Simulation summary

DFT-r2SCAN gives PtSi3 (No. 166) a net magnetisation of 0.00 μB per formula unit. DFT-PBEsol gives MnFeIr3Ni3 (No. 115) (remark: another spin order may be lower) a total spin moment of 5.94 μB per formula unit. DFT-r2SCAN predicts that Cs2Cd3S4 (No. 5) has a magnetic moment per formula unit of 0.00 μB. DFT-HSE06 gives Hg3BeS4 (No. 121) a total magnetic moment of 0.00 μB/formula unit. DFT-r2SCAN predicts that HfCrRuAl (No. 216) has a magnetic moment of 3.0 μB/formula unit. DFT-PBEsol predicts that FeNi2 (No. 47) (remark: another spin order may be lower) has a total spin moment per formula unit of 3.80 μB. DFT-HSE06 predicts that Li2RuBr6 (No. 148) (remark: another spin order may be lower) has a total spin moment per formula unit of 2.00 μB. mBEEF gives TiWRuCo3 (No. 160) (remark: another spin order may be lower) a net moment of 4.79 μB/formula unit. r2SCAN+rVV10 predicts that Sc6RuTe2 (No. 189) has a total spin moment of 0.00 μB per formula unit. DFT-r2SCAN gives Sr2LaGa2N3 (No. 139) a total magnetic moment per formula unit of 0.00 μB. r2SCAN+rVV10 gives Ta2Ni3Se8 (No. 55) a net moment per formula unit of 0.00 μB. DFT-r2SCAN gives GaAl3Sb4 (No. 121) a total magnetic moment per formula unit of 0.00 μB.